Computed values

1. CsTlBr3 (Fm-3m): Boltzmann transport at a constant relaxation time (r2SCAN's bands fitted to HSE06's, with spin-orbit coupling) Seebeck coefficient with 10²¹ electrons per cm³ at 600 K from the bands alone -37 μV/K, conductivity mass with 10²¹ holes per cm³ at 600 K 0.50 mₑ, Seebeck coefficient with 10²¹ holes per cm³ at 600 K from the bands alone 54 μV/K, ratio of the best axis's peak power factor with electrons at 600 K to the worst axis's at that doping 1.0, ratio of the best axis's peak power factor with holes at 600 K to the worst axis's at that doping 1.0, complexity factor with 10²¹ electrons per cm³ at 600 K 2.0
2. Cr5B3 (I4/mcm): r2SCAN nearest neighbours (B–B) 1.81 Å, nearest neighbours (Cr–B) 2.15 Å